DFT results

r2SCAN+rVV10 run on Cs6NbP4 (No. 186) finished: net moment = 0.92 μB/formula unit
r2SCAN+rVV10 run on Cs3Te3Ti (No. 12) finished: net moment = 0.00 μB/formula unit
r2SCAN meta-GGA run on Na2Li4Si2O7 (C2) finished: net moment = 0.00 μB/formula unit
r2SCAN meta-GGA run on N8Ta3Ti2W2 (No. 194) (remark: the magnetic order is undecided) finished: net moment = 0.00 μB/formula unit